Simulation summary

[r²SCAN] (101) CoIr surface in I41/amd, tetragonal, terminated by Co over Ir: work function = 4.50 eV